Simulation summary

orthorhombic CaSc4Te6 [Cmcm] by r2SCAN+rVV10 → free-carrier plasma frequency 2.29 eV, root mean square (RMS) electron velocity on the Fermi surface 3.44 ×10⁵ m/s, resistivity–mean free path product (ρλ) 34.4 ×10⁻¹⁶ Ω m², minimum plasma frequency 0.65 eV, largest intraband plasma frequency 2.88 eV, best-axis ρλ 22.6 ×10⁻¹⁶ Ω m²
tetragonal Sr3Ga2 [P4/mbm] by DFT-r2SCAN → free-carrier plasma frequency 2.38 eV, root mean square (RMS) electron velocity on the Fermi surface 3.13 ×10⁵ m/s, resistivity–mean free path product (ρλ) 29.7 ×10⁻¹⁶ Ω m², minimum plasma frequency 2.22 eV, largest intraband plasma frequency 2.68 eV, best-axis ρλ 23.4 ×10⁻¹⁶ Ω m²
rhombohedral Ag3BO3 [R32] by DFT-r2SCAN → free-carrier plasma frequency 1.19 eV, root mean square (RMS) electron velocity on the Fermi surface 2.06 ×10⁵ m/s, resistivity–mean free path product (ρλ) 125 ×10⁻¹⁶ Ω m², minimum plasma frequency 0.95 eV, largest intraband plasma frequency 1.29 eV, best-axis ρλ 116 ×10⁻¹⁶ Ω m²
HfZr4Ru [C2/m] by DFT-r2SCAN → free-carrier plasma frequency 2.94 eV, root mean square (RMS) electron velocity on the Fermi surface 3.18 ×10⁵ m/s, resistivity–mean free path product (ρλ) 19.9 ×10⁻¹⁶ Ω m², minimum plasma frequency 2.70 eV, largest intraband plasma frequency 3.23 eV, best-axis ρλ 16.1 ×10⁻¹⁶ Ω m²
Y2Cu3AuAl4 [P-4m2] by DFT-r2SCAN → free-carrier plasma frequency 5.57 eV, root mean square (RMS) electron velocity on the Fermi surface 6.95 ×10⁵ m/s, resistivity–mean free path product (ρλ) 11.5 ×10⁻¹⁶ Ω m², minimum plasma frequency 4.80 eV, largest intraband plasma frequency 5.92 eV, best-axis ρλ 10.1 ×10⁻¹⁶ Ω m²
Ir3Cu [R-3m] by DFT-r2SCAN → free-carrier plasma frequency 7.61 eV, root mean square (RMS) electron velocity on the Fermi surface 6.66 ×10⁵ m/s, resistivity–mean free path product (ρλ) 5.95 ×10⁻¹⁶ Ω m², minimum plasma frequency 6.13 eV, largest intraband plasma frequency 8.25 eV, best-axis ρλ 5.09 ×10⁻¹⁶ Ω m²
hexagonal LaAu2Bi [P63/mmc] by r2SCAN+rVV10 → free-carrier plasma frequency 3.39 eV, root mean square (RMS) electron velocity on the Fermi surface 6.73 ×10⁵ m/s, resistivity–mean free path product (ρλ) 30.8 ×10⁻¹⁶ Ω m², minimum plasma frequency 3.12 eV, largest intraband plasma frequency 3.88 eV, best-axis ρλ 23.2 ×10⁻¹⁶ Ω m²
Ag6SnBi [P-6m2] by DFT-r2SCAN → free-carrier plasma frequency 5.40 eV, root mean square (RMS) electron velocity on the Fermi surface 8.33 ×10⁵ m/s, resistivity–mean free path product (ρλ) 15.2 ×10⁻¹⁶ Ω m², minimum plasma frequency 5.36 eV, largest intraband plasma frequency 5.48 eV, best-axis ρλ 14.4 ×10⁻¹⁶ Ω m²
orthorhombic BaLaAg2 [Pmn21] by DFT-r2SCAN → free-carrier plasma frequency 2.43 eV, root mean square (RMS) electron velocity on the Fermi surface 2.84 ×10⁵ m/s, resistivity–mean free path product (ρλ) 25.6 ×10⁻¹⁶ Ω m², minimum plasma frequency 2.23 eV, largest intraband plasma frequency 2.57 eV, best-axis ρλ 23.6 ×10⁻¹⁶ Ω m²
tetragonal BaIrAgIn2 [P4/mmm] by DFT-r2SCAN → free-carrier plasma frequency 2.76 eV, root mean square (RMS) electron velocity on the Fermi surface 4.88 ×10⁵ m/s, resistivity–mean free path product (ρλ) 38.6 ×10⁻¹⁶ Ω m², minimum plasma frequency 2.31 eV, largest intraband plasma frequency 2.96 eV, best-axis ρλ 36.6 ×10⁻¹⁶ Ω m²
hexagonal U2OsAl3 [P63/mmc] by DFT-r2SCAN → free-carrier plasma frequency 2.52 eV, root mean square (RMS) electron velocity on the Fermi surface 2.37 ×10⁵ m/s, resistivity–mean free path product (ρλ) 24.1 ×10⁻¹⁶ Ω m², minimum plasma frequency 2.52 eV, largest intraband plasma frequency 2.53 eV, best-axis ρλ 18.1 ×10⁻¹⁶ Ω m²
orthorhombic EuAl3AmO7 [Cmm2] by DFT-r2SCAN → free-carrier plasma frequency 0.23 eV, root mean square (RMS) electron velocity on the Fermi surface 0.16 ×10⁵ m/s, resistivity–mean free path product (ρλ) 165 ×10⁻¹⁶ Ω m², minimum plasma frequency 0.09 eV, largest intraband plasma frequency 0.33 eV, best-axis ρλ 88.3 ×10⁻¹⁶ Ω m²
tetragonal FeRh5Zn2 [I4/mmm] by DFT-r2SCAN → free-carrier plasma frequency 3.73 eV, root mean square (RMS) electron velocity on the Fermi surface 3.58 ×10⁵ m/s, resistivity–mean free path product (ρλ) 14.1 ×10⁻¹⁶ Ω m², minimum plasma frequency 2.33 eV, largest intraband plasma frequency 4.26 eV, best-axis ρλ 11.1 ×10⁻¹⁶ Ω m²
monoclinic CaAg2Ga4 [C2/m] by DFT-r2SCAN → free-carrier plasma frequency 5.36 eV, root mean square (RMS) electron velocity on the Fermi surface 7.74 ×10⁵ m/s, resistivity–mean free path product (ρλ) 14.2 ×10⁻¹⁶ Ω m², minimum plasma frequency 4.71 eV, largest intraband plasma frequency 6.26 eV, best-axis ρλ 11.4 ×10⁻¹⁶ Ω m²
orthorhombic Pd3BiP [Imma] by DFT-r2SCAN → free-carrier plasma frequency 4.31 eV, root mean square (RMS) electron velocity on the Fermi surface 6.21 ×10⁵ m/s, resistivity–mean free path product (ρλ) 17.3 ×10⁻¹⁶ Ω m², minimum plasma frequency 4.09 eV, largest intraband plasma frequency 4.56 eV, best-axis ρλ 14.7 ×10⁻¹⁶ Ω m²
Ti4NbMn [C2/m] by DFT-r2SCAN → free-carrier plasma frequency 2.97 eV, root mean square (RMS) electron velocity on the Fermi surface 2.63 ×10⁵ m/s, resistivity–mean free path product (ρλ) 16.2 ×10⁻¹⁶ Ω m², minimum plasma frequency 2.71 eV, largest intraband plasma frequency 3.14 eV, best-axis ρλ 14.3 ×10⁻¹⁶ Ω m²
hexagonal Ag3Au3In [P63/m] by DFT-r2SCAN → free-carrier plasma frequency 6.39 eV, root mean square (RMS) electron velocity on the Fermi surface 10.6 ×10⁵ m/s, resistivity–mean free path product (ρλ) 13.4 ×10⁻¹⁶ Ω m², minimum plasma frequency 5.71 eV, largest intraband plasma frequency 7.57 eV, best-axis ρλ 9.85 ×10⁻¹⁶ Ω m²
orthorhombic Pd3Cu3In2 [Pmmm] by DFT-r2SCAN → free-carrier plasma frequency 5.65 eV, root mean square (RMS) electron velocity on the Fermi surface 8.37 ×10⁵ m/s, resistivity–mean free path product (ρλ) 13.7 ×10⁻¹⁶ Ω m², minimum plasma frequency 4.71 eV, largest intraband plasma frequency 6.47 eV, best-axis ρλ 10.8 ×10⁻¹⁶ Ω m²
Na3NpTi2S6 [C2/m] by DFT-r2SCAN → free-carrier plasma frequency 1.43 eV, root mean square (RMS) electron velocity on the Fermi surface 1.91 ×10⁵ m/s, resistivity–mean free path product (ρλ) 51.2 ×10⁻¹⁶ Ω m², minimum plasma frequency 0.36 eV, largest intraband plasma frequency 1.93 eV, best-axis ρλ 27.2 ×10⁻¹⁶ Ω m²
monoclinic Ba4AgSn [C2/c] by DFT-r2SCAN → free-carrier plasma frequency 1.38 eV, root mean square (RMS) electron velocity on the Fermi surface 2.07 ×10⁵ m/s, resistivity–mean free path product (ρλ) 60.6 ×10⁻¹⁶ Ω m², minimum plasma frequency 0.79 eV, largest intraband plasma frequency 1.73 eV, best-axis ρλ 41.7 ×10⁻¹⁶ Ω m²
tetragonal Cu4As [I4/m] by DFT-r2SCAN → free-carrier plasma frequency 6.08 eV, root mean square (RMS) electron velocity on the Fermi surface 7.63 ×10⁵ m/s, resistivity–mean free path product (ρλ) 10.7 ×10⁻¹⁶ Ω m², minimum plasma frequency 5.45 eV, largest intraband plasma frequency 6.37 eV, best-axis ρλ 10.1 ×10⁻¹⁶ Ω m²
VRh5Ir6 [Immm] by DFT-r2SCAN → free-carrier plasma frequency 5.08 eV, root mean square (RMS) electron velocity on the Fermi surface 3.74 ×10⁵ m/s, resistivity–mean free path product (ρλ) 7.88 ×10⁻¹⁶ Ω m², minimum plasma frequency 4.57 eV, largest intraband plasma frequency 5.41 eV, best-axis ρλ 6.97 ×10⁻¹⁶ Ω m²
orthorhombic Ag2Au6Ga [Immm] by DFT-r2SCAN → free-carrier plasma frequency 5.83 eV, root mean square (RMS) electron velocity on the Fermi surface 10.4 ×10⁵ m/s, resistivity–mean free path product (ρλ) 15.8 ×10⁻¹⁶ Ω m², minimum plasma frequency 4.90 eV, largest intraband plasma frequency 6.63 eV, best-axis ρλ 12.9 ×10⁻¹⁶ Ω m²
rhombohedral RuPt2Au [R-3m] by DFT-r2SCAN → free-carrier plasma frequency 6.43 eV, root mean square (RMS) electron velocity on the Fermi surface 4.77 ×10⁵ m/s, resistivity–mean free path product (ρλ) 6.57 ×10⁻¹⁶ Ω m², minimum plasma frequency 5.28 eV, largest intraband plasma frequency 6.93 eV, best-axis ρλ 5.62 ×10⁻¹⁶ Ω m²